| Crystal | Symmetry | System | Method | Remark | Result | observed |
|---|---|---|---|---|---|---|
| Bi14WO24 | P1 | - | r²SCAN | - | energy above the hull (EAH) 5 meV/atom; cohesive energy of the solid 4.18 eV/atom; ρ_calc 8.70 g cm⁻³; SOC-corrected formation energy -1.248 eV/atom | - |
| tetragonal Ag5ZnIn | P4/mmm, no. 123 | - | r²SCAN | - | Ag 4d projected DOS at the Fermi level (states/eV per Ag atom) 0.052; Zn 3d projected DOS at the Fermi level (states/eV per Zn atom) 0.006; In 5s projected DOS at the Fermi level (states/eV per In atom) 0.12; In 5p projected DOS at the Fermi level (states/eV per In atom) 0.70 | - |
| cubic Cu3CdTi4O12 | Im-3, no. 204 | - | r²SCAN+D3 | - | cell parameter a 7.362 angstrom | a = 7.384 Å (ceramic) |
| gallium-germanium-sulfur glass (14 at.% Ga, 40 at.% Ge and 46 at.% S) | - | - | a learned potential | - | volumetric mass density 3.728 g cm⁻³; number of atoms per unit volume 41.92 atoms/nm³; average number of nearest neighbors per atom 3.186 | - |
| orthorhombic Sr2ZnAs | Amm2, no. 38 | - | r²SCAN+rVV10 | - | atomic volume 28.7 Å³/atom | - |
| tetragonal ScMnCu4Ga2 | P4/mmm, no. 123 | - | r²SCAN | - | plasma energy 4.84 eV; rms electron group velocity at E_F 6.61 ×10⁵ m/s; resistivity–mean free path product (ρλ) 14.6 ×10⁻¹⁶ Ω m²; minimum plasma frequency 4.40 eV; plasma frequency along the direction where it is highest 5.04 eV; resistivity–mean free path product along the best axis 13.6 ×10⁻¹⁶ Ω m² | - |
| cubic Cd3BeSe4 | P-43m, no. 215 | - | r²SCAN+rVV10 with HSE06 band edges | - | p-type doping limit above the VBM -0.16 eV; E_C − E_F at the n-type dopability limit -0.29 eV | - |
| orthorhombic CaCuSn3 | Cmmm, no. 65 | (131) slab, CuSn3-terminated, with 2 Ca beneath | r²SCAN | - | surface energy per unit area 0.57 J m-2 | - |
| wurtzite mercury(II) sulfide | P63mc, no. 186 | - | r²SCAN+rVV10 | - | interband ε_2 at 3 eV 4.6; interband ε_2 at 5 eV 5.1 | - |
| tetragonal La2ScMgO | P4/mmm, no. 123 | point defect Vac_{Sc}^{0}, Sc-rich | r²SCAN | - | ΔE_f without atomic relaxation 2.03 eV; change in total magnetic moment 0.0 μB | - |
| orthorhombic YAgSeS | Cmm2, no. 35 | at 300 K | r²SCAN | - | intragrain lattice thermal conductivity along a for a grain size of 100 nm 1.3 W m-1 K-1; grain-interior phonon thermal conductivity parallel to b at 100 nm grain size 1.2 W m-1 K-1; intragrain lattice thermal conductivity along c for a grain size of 100 nm 1.1 W m-1 K-1 | - |
| monoclinic BiRuO4 | C2, no. 5 | (100) slab | r²SCAN+rVV10 | perhaps lowered by a distortion | surface energy per unit area 0.93 J m-2 | - |